Computed values

Q: What does HSE give for delafossite silver aluminium oxide [R-3m]?
A: The mean electron mass is 0.51 m_e.

Task: estimate the GLLB-SC result for ordered MgS0.25Se0.75 [Amm2] (ε_biax = +3.6% in the (001) plane, all other strains zero).
Answer: mean electron mass 0.25 m_e

Q: What does LAK give for Al3InN2P2 [P3m1]?
A: The mean electron mass is 0.20 m_e.

Task: estimate the HSE12 result for SnH3Cl [Cmc2_1].
Answer: mean electron mass 0.50 m_e

Task: estimate the r²SCAN result for Ti2In2O7 [C2/m].
Answer: mean electron mass 1.50 m_e

Task: estimate the r2SCAN+rVV10 result for Tl2USnS4 [P2/m].
Answer: mean electron mass 7.50 m_e

Q: What does r²SCAN give for Cs2NaAgF6 [Fm-3m]?
A: The mean electron mass is 3.90 m_e.

Task: estimate the r2SCAN+U result for Li2CrVP2O10H2 [P-1].
Answer: mean electron mass 12.00 m_e

Q: What does mBJ give for A-type Y2O3 [P-3m1] (-3.6% uniaxial strain along [1-100])?
A: The mean electron mass is 0.92 m_e.

Task: estimate the r²SCAN result for TlBeScS3 [Cmcm].
Answer: mean electron mass 1.40 m_e

Q: What does r²SCAN give for HgBeGeS4 [I-4]?
A: The mean electron mass is 0.21 m_e.

Q: What does r2SCAN+rVV10 give for YErK2Te4 [P2/m]?
A: The mean electron mass is 0.52 m_e.

Q: What does r2SCAN+rVV10 give for C12H8Cl5NO [P-1]?
A: The mean electron mass is 8.20 m_e.

Task: estimate the r2SCAN+U result for BaV(BO3)2 [R-3].
Answer: mean electron mass 2.30 m_e

Task: estimate the r²SCAN result for U2TaS6 [P21/c].
Answer: mean electron mass 3.80 m_e

Task: estimate the r²SCAN result for MgLa6Ge2S14 [P3].
Answer: mean electron mass 1.10 m_e